DFT results

r2SCAN+rVV10 run on non-crystalline 68.4SiO₂·13.2Na₂O·10.5P₂O₅·7.9B₂O₃ (remark: a learned potential made the glass) finished: specific heat capacity in the harmonic approximation at 100 K = 0.309 kJ/(kg K), specific heat capacity in the harmonic approximation at 150 K = 0.461 kJ/(kg K), specific heat capacity in the harmonic approximation at 200 K = 0.587 kJ/(kg K), specific heat capacity in the harmonic approximation at 250 K = 0.691 kJ/(kg K), specific heat capacity in the harmonic approximation at 300 K = 0.779 kJ/(kg K), specific heat capacity in the harmonic approximation at 400 K = 0.914 kJ/(kg K)
DFT (r2SCAN) run on amorphous W-Si-Ti (19 at.% Si and 11 at.% Ti, balance W) (remark: a learned potential made the glass; some cells are partly ordered) finished: specific heat capacity in the harmonic approximation at 100 K = 0.109 kJ/(kg K), specific heat capacity in the harmonic approximation at 150 K = 0.137 kJ/(kg K), specific heat capacity in the harmonic approximation at 200 K = 0.152 kJ/(kg K), specific heat capacity in the harmonic approximation at 250 K = 0.160 kJ/(kg K), specific heat capacity in the harmonic approximation at 300 K = 0.165 kJ/(kg K), specific heat capacity in the harmonic approximation at 400 K = 0.171 kJ/(kg K)
r2SCAN+rVV10 run on amorphous gallium zinc magnesium oxide (Ga0.63Zn0.32Mg0.05O1.315) (remark: a learned potential made the glass) finished: specific heat capacity in the harmonic approximation at 100 K = 0.220 kJ/(kg K), specific heat capacity in the harmonic approximation at 150 K = 0.321 kJ/(kg K), specific heat capacity in the harmonic approximation at 200 K = 0.399 kJ/(kg K), specific heat capacity in the harmonic approximation at 250 K = 0.458 kJ/(kg K), specific heat capacity in the harmonic approximation at 300 K = 0.502 kJ/(kg K), specific heat capacity in the harmonic approximation at 400 K = 0.559 kJ/(kg K)
r2SCAN+rVV10 run on amorphous Si0.85N0.15:H (20 at.% H, 2.154 g/cm3) (remark: a learned potential made the glass) finished: specific heat capacity in the harmonic approximation at 500 K = 0.967 kJ/(kg K), specific heat capacity in the harmonic approximation at 600 K = 1.01 kJ/(kg K)
DFT (r2SCAN) run on amorphous Zr-Ti (33 at.% Ti, balance Zr) (remark: a learned potential made the glass; some cells are partly ordered) finished: specific heat capacity in the harmonic approximation at 500 K = 0.319 kJ/(kg K), specific heat capacity in the harmonic approximation at 600 K = 0.321 kJ/(kg K)
r2SCAN+rVV10 run on amorphous hafnium aluminum silicon oxide (Hf0.52Al0.31Si0.17O1.845) (remark: a learned potential made the glass) finished: specific heat capacity in the harmonic approximation at 500 K = 0.448 kJ/(kg K), specific heat capacity in the harmonic approximation at 600 K = 0.468 kJ/(kg K)
r2SCAN+rVV10 run on amorphous indium tin silicon oxide (In0.56Sn0.26Si0.18O1.72) (remark: a learned potential made the glass) finished: specific heat capacity in the harmonic approximation at 100 K = 0.170 kJ/(kg K), specific heat capacity in the harmonic approximation at 150 K = 0.249 kJ/(kg K), specific heat capacity in the harmonic approximation at 200 K = 0.311 kJ/(kg K), specific heat capacity in the harmonic approximation at 250 K = 0.358 kJ/(kg K), specific heat capacity in the harmonic approximation at 300 K = 0.393 kJ/(kg K), specific heat capacity in the harmonic approximation at 400 K = 0.440 kJ/(kg K)
r2SCAN+rVV10 run on amorphous Hf23.8Si14.6O30.8N30.8 (remark: a learned potential made the glass) finished: specific heat capacity in the harmonic approximation at 100 K = 0.121 kJ/(kg K), specific heat capacity in the harmonic approximation at 150 K = 0.181 kJ/(kg K), specific heat capacity in the harmonic approximation at 200 K = 0.231 kJ/(kg K), specific heat capacity in the harmonic approximation at 250 K = 0.272 kJ/(kg K), specific heat capacity in the harmonic approximation at 300 K = 0.304 kJ/(kg K), specific heat capacity in the harmonic approximation at 400 K = 0.349 kJ/(kg K)